Calculated properties

- iron carbide (010)/yttrium chromite (110) interface: r2SCAN+rVV10 closest atomic contact across the interface 1.87 angstrom, interfacial dipole energy -0.29 eV
- AgBr4CsTl2 [No. 63]: r2SCAN+rVV10 electron effective mass for density of states calculations 1.7 m_e, effective density of states in the conduction band at room temperature 5.4e+19 per cm³, energy offset of the second conduction band from the first 0.30 eV, mh* 0.98 m_e, hole density-of-states effective mass 1.0 m_e, effective valence band density of states (300 K) 2.6e+19 per cm³